DFT results

Formula; Space group; Theory; Remark; Result
triclinic VTeSe4; P-1; r2SCAN+rVV10; -; "single-crystal elastic constant C45 -1.1 GPa; single-crystal elastic constant C46 2.6 GPa; single-crystal elastic constant C56 0.2 GPa"
monoclinic Y4GaGeTe2; P2/m; r2SCAN+rVV10; -; "single-crystal elastic constant C44 53.8 GPa; single-crystal elastic constant C55 53.9 GPa; single-crystal elastic constant C66 19.0 GPa; single-crystal elastic constant C15 -23.5 GPa; single-crystal elastic constant C25 22.7 GPa; single-crystal elastic constant C35 0.4 GPa"
trigonal Zr3InCN; P-3m1; r2SCAN; -; "single-crystal elastic constant C11 293 GPa; single-crystal elastic constant C12 75.2 GPa; single-crystal elastic constant C13 99.5 GPa; single-crystal elastic constant C33 259 GPa; single-crystal elastic constant C44 91.7 GPa; single-crystal elastic constant C14 6.9 GPa"
orthorhombic CaMgRhIn3; Pmma; r2SCAN; -; "single-crystal elastic constant C11 102 GPa; single-crystal elastic constant C12 52.4 GPa; single-crystal elastic constant C13 36.1 GPa; single-crystal elastic constant C22 75.6 GPa; single-crystal elastic constant C23 52.6 GPa; single-crystal elastic constant C33 106 GPa"
orthorhombic CaIrAl2; Pnma; r2SCAN; -; "single-crystal elastic constant C11 189 GPa; single-crystal elastic constant C12 73.4 GPa; single-crystal elastic constant C13 65.7 GPa; single-crystal elastic constant C22 174 GPa; single-crystal elastic constant C23 85.0 GPa; single-crystal elastic constant C33 136 GPa"
rhombohedral Ni2InSbO6; R3; r2SCAN+U; -; "single-crystal elastic constant C11 310 GPa; single-crystal elastic constant C12 146 GPa; single-crystal elastic constant C13 126 GPa; single-crystal elastic constant C33 267 GPa; single-crystal elastic constant C44 87.2 GPa; single-crystal elastic constant C14 0.5 GPa"
NbMo5; Cmmm; r2SCAN; -; "single-crystal elastic constant C44 92.3 GPa; single-crystal elastic constant C55 156 GPa; single-crystal elastic constant C66 92.9 GPa"
GdO2; C2/m; r2SCAN; -; "single-crystal elastic constant C44 71.0 GPa; single-crystal elastic constant C55 83.3 GPa; single-crystal elastic constant C66 74.4 GPa; single-crystal elastic constant C15 -29.5 GPa; single-crystal elastic constant C25 14.5 GPa; single-crystal elastic constant C35 19.8 GPa"
AgCuVO4; Pnma; r2SCAN; -; "single-crystal elastic constant C11 152 GPa; single-crystal elastic constant C12 69.1 GPa; single-crystal elastic constant C13 71.8 GPa; single-crystal elastic constant C22 152 GPa; single-crystal elastic constant C23 71.6 GPa; single-crystal elastic constant C33 141 GPa"
triclinic C11H14OS; P-1; r2SCAN+rVV10; -; "single-crystal elastic constant C45 0.1 GPa; single-crystal elastic constant C46 -0.6 GPa; single-crystal elastic constant C56 1.1 GPa"
orthorhombic MgB2C2; Pnnm; r2SCAN; -; "single-crystal elastic constant C44 66.8 GPa; single-crystal elastic constant C55 256 GPa; single-crystal elastic constant C66 54.6 GPa"
monoclinic CuHf2F11; C2/c; r2SCAN; -; "single-crystal elastic constant C11 153 GPa; single-crystal elastic constant C12 63.6 GPa; single-crystal elastic constant C13 4.7 GPa; single-crystal elastic constant C22 206 GPa; single-crystal elastic constant C23 20.5 GPa; single-crystal elastic constant C33 107 GPa"
monoclinic Sr4Ga(CN2)N3; P21/c; r2SCAN; -; single-crystal elastic constant C46 -7.0 GPa
monoclinic Ba2SnOF6; Cc; r2SCAN; -; single-crystal elastic constant C46 3.5 GPa
BiCuNiS3; P212121; r2SCAN; -; "single-crystal elastic constant C11 71.4 GPa; single-crystal elastic constant C12 42.4 GPa; single-crystal elastic constant C13 54.3 GPa; single-crystal elastic constant C22 100 GPa; single-crystal elastic constant C23 47.4 GPa; single-crystal elastic constant C33 100 GPa"
triclinic Fe6O5F7; P1; r2SCAN+U; -; "single-crystal elastic constant C44 56.0 GPa; single-crystal elastic constant C55 78.6 GPa; single-crystal elastic constant C66 93.9 GPa; single-crystal elastic constant C14 10.1 GPa; single-crystal elastic constant C15 -11.1 GPa; single-crystal elastic constant C16 -10.8 GPa"
tetragonal TaNi12Ge3; P4/mmm; r2SCAN; -; "single-crystal elastic constant C11 328 GPa; single-crystal elastic constant C12 164 GPa; single-crystal elastic constant C13 170 GPa; single-crystal elastic constant C33 312 GPa; single-crystal elastic constant C44 122 GPa; single-crystal elastic constant C66 122 GPa"
monoclinic Zn2Sn3O8; C2/m; r2SCAN; elastically unstable; "single-crystal elastic constant C44 56.1 GPa; single-crystal elastic constant C55 60.7 GPa; single-crystal elastic constant C66 -16.5 GPa; single-crystal elastic constant C15 17.7 GPa; single-crystal elastic constant C25 -8.5 GPa; single-crystal elastic constant C35 -23.1 GPa"
V3O5F; P21; r2SCAN+U; -; single-crystal elastic constant C46 -10.2 GPa
tetragonal Mg4GaSn; P4/mmm; r2SCAN; -; "single-crystal elastic constant C11 81.5 GPa; single-crystal elastic constant C12 22.6 GPa; single-crystal elastic constant C13 30.3 GPa; single-crystal elastic constant C33 77.8 GPa; single-crystal elastic constant C44 31.5 GPa; single-crystal elastic constant C66 24.9 GPa"
orthorhombic Cu6AlGe; Pmm2; r2SCAN; -; "single-crystal elastic constant C11 260 GPa; single-crystal elastic constant C12 97.6 GPa; single-crystal elastic constant C13 99.4 GPa; single-crystal elastic constant C22 218 GPa; single-crystal elastic constant C23 117 GPa; single-crystal elastic constant C33 225 GPa"
trigonal Cu2FeScO4; P-3m1; r2SCAN+U; -; "single-crystal elastic constant C11 220 GPa; single-crystal elastic constant C12 78.7 GPa; single-crystal elastic constant C13 112 GPa; single-crystal elastic constant C33 421 GPa; single-crystal elastic constant C44 22.2 GPa; single-crystal elastic constant C14 1.3 GPa"
CaSn2; R-3m; r2SCAN; -; "single-crystal elastic constant C11 78.0 GPa; single-crystal elastic constant C12 23.0 GPa; single-crystal elastic constant C13 22.0 GPa; single-crystal elastic constant C33 78.7 GPa; single-crystal elastic constant C44 30.3 GPa; single-crystal elastic constant C14 1.8 GPa"
monoclinic HfZr2S6; C2/m; r2SCAN+rVV10; -; single-crystal elastic constant C46 21.9 GPa
orthorhombic TiNbAuAl; Pmmm; r2SCAN; -; "single-crystal elastic constant C11 179 GPa; single-crystal elastic constant C12 118 GPa; single-crystal elastic constant C13 149 GPa; single-crystal elastic constant C22 188 GPa; single-crystal elastic constant C23 153 GPa; single-crystal elastic constant C33 198 GPa"
tetragonal Ir4PdGa5; P4/mmm; r2SCAN; -; "single-crystal elastic constant C11 378 GPa; single-crystal elastic constant C12 108 GPa; single-crystal elastic constant C13 190 GPa; single-crystal elastic constant C33 252 GPa; single-crystal elastic constant C44 62.3 GPa; single-crystal elastic constant C66 66.1 GPa"
monoclinic La4InBi; C2/c; r2SCAN; -; "single-crystal elastic constant C44 18.5 GPa; single-crystal elastic constant C55 12.9 GPa; single-crystal elastic constant C66 18.0 GPa; single-crystal elastic constant C15 7.2 GPa; single-crystal elastic constant C25 -3.1 GPa; single-crystal elastic constant C35 -2.7 GPa"
tetragonal LaPdAl6; P4/mmm; r2SCAN; -; "single-crystal elastic constant C11 169 GPa; single-crystal elastic constant C12 31.9 GPa; single-crystal elastic constant C13 64.3 GPa; single-crystal elastic constant C33 156 GPa; single-crystal elastic constant C44 57.1 GPa; single-crystal elastic constant C66 43.2 GPa"
monoclinic La4AsP2Se; P2/m; r2SCAN+rVV10; -; "single-crystal elastic constant C44 61.9 GPa; single-crystal elastic constant C55 61.7 GPa; single-crystal elastic constant C66 46.7 GPa; single-crystal elastic constant C15 -21.6 GPa; single-crystal elastic constant C25 21.3 GPa; single-crystal elastic constant C35 -0.3 GPa"
orthorhombic BaSr2MoN4; Pmn21; r2SCAN; -; "single-crystal elastic constant C11 108 GPa; single-crystal elastic constant C12 79.8 GPa; single-crystal elastic constant C13 71.2 GPa; single-crystal elastic constant C22 96.9 GPa; single-crystal elastic constant C23 53.0 GPa; single-crystal elastic constant C33 78.0 GPa"
orthorhombic VWRuPt; Pmmm; r2SCAN; -; "single-crystal elastic constant C44 185 GPa; single-crystal elastic constant C55 231 GPa; single-crystal elastic constant C66 178 GPa"
tetragonal PtZn4; I4/m; r2SCAN; -; "single-crystal elastic constant C11 187 GPa; single-crystal elastic constant C12 102 GPa; single-crystal elastic constant C13 117 GPa; single-crystal elastic constant C33 169 GPa; single-crystal elastic constant C44 76.0 GPa; single-crystal elastic constant C66 69.0 GPa"